Sn2Cd3Se2Te3 (space group R3m)
functional: r2SCAN+rVV10
unit cell volume (hexagonal axes, 30 atoms): 812.3 Å³

CsCl-type barium oxide
functional: SevenNet-0 (machine-learned potential)
unit cell volume: 38.60 Å³
number of formula units Z: 1

YbBiSb (space group Amm2, orthorhombic)
functional: GGA-PBE
unit cell volume: 346.1 Å³
number of atoms in the cell: 12
volume per atom: 28.84 Å³

Ca<sub>3</sub>SO<sub>6</sub> (space group R-3, rhombohedral)
functional: HSE06 hybrid DFT
unit cell volume (hexagonal axes, Z = 3): 335.8 Å³

alpha-diplatinum silicide
functional: DFT-LDA
unit cell volume: 89.92 Å³
number of formula units Z: 2
volume per atom: 14.99 Å³

BiSb<sub>3</sub>Se<sub>6</sub> (space group P2<sub>1</sub>/m, monoclinic)
functional: r2SCAN+rVV10
unit cell volume: 568.2 Å³
number of atoms in the cell: 20

Sc<sub>3</sub>CoCu<sub>2</sub> (space group P2/m, monoclinic)
functional: r2SCAN meta-GGA
unit cell volume: 98.98 Å³
number of atoms in the cell: 6

Hf<sub>4</sub>ZnGaN<sub>2</sub> (space group P-6m2, hexagonal)
functional: PET-OMAD-S (machine-learned potential)
unit cell volume: 121.1 Å³
number of formula units Z: 1
volume per atom: 15.14 Å³

Al<sub>2</sub>BP<sub>3</sub> (space group P3m1, trigonal)
functional: GGA-PBEsol
unit cell volume: 105.0 Å³
number of formula units Z: 1
volume per atom: 17.49 Å³

PdTiNi2Ge2 (space group P-6m2)
functional: r2SCAN meta-GGA
unit cell volume (Z = 1): 82.62 Å³

Ca<sub>2</sub>Ga<sub>2</sub>Se<sub>5</sub> (space group P-3m1, trigonal)
functional: PET-MAD-S 1.6+D3(BJ) (machine-learned potential)
unit cell volume (9 atoms): 232.4 Å³

Mg<sub>6</sub>SeTe<sub>5</sub> (space group R3, rhombohedral)
functional: HSE06 hybrid DFT
unit cell volume (hexagonal axes, Z = 3): 1167 Å³

Y<sub>2</sub>InBiO<sub>7</sub> (space group Ama2, orthorhombic)
functional: MACE-MPA-0 (machine-learned potential)
unit cell volume (44 atoms): 611.4 Å³

CNSOF<sub>5</sub> (space group P-1, triclinic)
functional: r2SCAN+rVV10
unit cell volume (Z = 4): 440.6 Å³

Tl<sub>2</sub>HSI (space group P4mm, tetragonal)
functional: DFT-LDA
unit cell volume: 129.9 Å³
number of atoms in the cell: 5

alpha-titanium (space group P6<sub>3</sub>/mmc, hexagonal)
functional: r2SCAN meta-GGA
unit cell volume (2 atoms): 34.60 Å³
volume per atom: 17.30 Å³